Calculated properties

VCr2Rh9 [P4/mmm] | DFT-r2SCAN | n(V 3d) per atom summed over filled states 3.7 | band center ε_3d − EF of occupied V states -2.40 eV | n(Cr 3d) per atom summed over filled states 4.9 | band center ε_3d − EF of occupied Cr states -2.29 eV | n(Rh 4d) per atom summed over filled states 8.2 | band center ε_4d − EF of occupied Rh states -3.07 eV
CrMnFeGa [I-4m2] | DFT-r2SCAN | n(Ga 4s) per atom summed over filled states 1.3 | band center ε_4s − EF of occupied Ga states -7.48 eV | n(Ga 4p) per atom summed over filled states 2.8 | band center ε_4p − EF of occupied Ga states -3.56 eV